Within r²SCAN+U, rhombohedral RbCrF$_{6}$ (#148) is found to have a cell volume (hexagonal axes) of 358.6 Å³ and a number of formula units Z of 3.
Within LDA, hexagonal CdTe is found to have a cell volume of 132.5 Å³ and a number of formula units Z of 2.
Within PBEsol+D4, rhombohedral KIBr$_{2}$ (#166) is found to have a cell volume (hexagonal axes, Z = 3) of 403.0 Å³.
trigonal TaTiS$_{3}$Te (#156) was studied in PBE+D3(BJ), where its cell volume (6 atoms) equals 120.8 Å³.
Within r²SCAN+rVV10, Sc(AsF6)F2 (C2/m) is found to have a cell volume (Z = 4) of 643.6 Å³ and a volume per atom of 16.09 Å³.
tetragonal Rb$_{4}$InSbBr$_{12}$ (#123) was studied in r²SCAN+rVV10, where its cell volume (Z = 1) equals 593.3 Å³.
orthorhombic Zr$_{4}$PN$_{2}$ (#63) was studied in r2SCAN, where its cell volume (Z = 4) equals 420.8 Å³.
Within PBEsol, SiC (P-6m2) is found to have a cell volume (Z = 1) of 17.89 Å³ and a volume per atom of 8.945 Å³.
hexagonal Y$_{3}$RhPd$_{2}$In$_{3}$ (#189) was studied in r2SCAN, where its cell volume equals 194.5 Å³ and its number of atoms in the cell equals 9.
monoclinic Li$_{3}$Au$_{3}$H$_{4}$F$_{2}$ (#8) was studied in SevenNet-l3i5+D3(BJ) (machine-learned potential), where its cell volume equals 274.5 Å³ and its number of atoms in the cell equals 24.
Within r²SCAN+rVV10, rhombohedral GaGeSb (#166) is found to have a cell volume (hexagonal axes) of 478.4 Å³ and a number of formula units Z of 6.
tetragonal Pb$_{3}$Mo$_{2}$O$_{7}$ (#139) was studied in MACE-MPA-0 (machine-learned potential), where its cell volume (24 atoms) equals 353.3 Å³ and its volume per atom equals 14.72 Å³.